| Crystal | Space group | Method | Result |
|---|---|---|---|
| orthorhombic Cl$_{2}$NbO | #31 | r²SCAN+rVV10 | volume of the conventional unit cell 322.2 Å³; number of atoms in the cell 16 |
| CoSi2Bi | P21/m | r²SCAN+rVV10 | volume of the conventional unit cell 1427 Å³; number of atoms in the cell 80 |
| tetragonal Li$_{2}$NbSe$_{6}$Ta | #83 | DFT (PBEsol) | volume of the conventional unit cell 222.9 Å³; number of formula units Z 1; volume per atom 22.29 Å³ |
| AgCu(SeO3)2 | P21/m | r2SCAN meta-GGA | volume of the conventional unit cell (Z = 2) 253.8 Å³ |